When Mg$_{12}$RuZn$_6$ (R$\bar{3}$) is calculated with DFT-r2SCAN, the hull distance is 45 meV per atom, the atomization energy per atom is 1.95 eV/atom, the total density of states (TDOS) at E$_F$ is 0.29 per eV per atom, the bare electronic specific heat coefficient γ is 12.9 mJ/(mol K²) and the mass density is 3.67 g cm⁻³.

When La$_2$PdSi$_3$ (Imm2) is calculated with DFT-r2SCAN, the hull distance is 46 meV per atom, the atomization energy per atom is 5.27 eV/atom, the total density of states (TDOS) at E$_F$ is 0.38 per eV per atom, the bare electronic specific heat coefficient γ is 5.40 mJ/(mol K²) and the mass density is 5.92 g cm⁻³.